compound  space group  theory  result
Ta$_{3}$Te$_{5}$  P2$_{1}$/m, #11  r2SCAN+rVV10  unit cell volume (32 atoms) 839.7 Å³; volume per atom 26.24 Å³
MgSc$_{3}$C$_{4}$  Immm, #71  r²SCAN  unit cell volume 194.2 Å³; number of atoms in the cell 16
CdPbSe$_{2}$  Pmc2$_{1}$, #26  OFR2  unit cell volume (Z = 2) 254.1 Å³
CuLuO$_{2}$  P6$_{3}$/mmc, #194  LDA  unit cell volume (8 atoms) 111.2 Å³
CoAl3  P63/mmc  r²SCAN  unit cell volume 110.0 Å³; number of formula units Z 2
ScCoGe  P4/nmm  r²SCAN  unit cell volume (Z = 2) 95.70 Å³
MoNa$_{3}$N$_{3}$  C2/m, #12  r²SCAN  unit cell volume 423.1 Å³; number of formula units Z 4
iron(III) tantalate  P2/c, #13  r2SCAN+rVV10  unit cell volume 129.8 Å³; number of formula units Z 2